Computed values

Q: What does DFT (r2SCAN) give for AsNTi2 in P63/mmc?
A: The volume of the conventional unit cell (8 atoms) is 102.6 Å³.

Task: estimate the DFT (r2SCAN) result for Ti2CoIn in C2/m.
Answer: cell volume 267.5 Å³ and number of atoms in the cell 16

Q: What does DFT (PBE) give for eta-AuSn4 in Ccce?
A: The unit cell volume (Z = 4) is 522.9 Å³ and the volume per atom is 26.15 Å³.

Task: estimate the MACE-MPA-0 (machine-learned potential) result for F6MgMo in Fm-3m.
Answer: unit-cell volume 520.5 Å³ and number of formula units Z 4

Task: estimate the DFT (r2SCAN) result for Al2Ta2Ti in P4/mbm.
Answer: conventional cell volume 167.6 Å³ and number of formula units Z 2

Task: estimate the r²SCAN+U result for CaO7Ti3 in Pnma.
Answer: conventional cell volume 583.4 Å³ and number of atoms in the cell 44

Task: estimate the r²SCAN+U result for O6Pb2TcTi in Amm2.
Answer: conventional cell volume 504.4 Å³ and number of formula units Z 4

Task: estimate the r²SCAN+rVV10 result for Hg2ZnTe3 in Imm2.
Answer: volume of the conventional unit cell 387.8 Å³, number of atoms in the cell 12 and volume per atom 32.32 Å³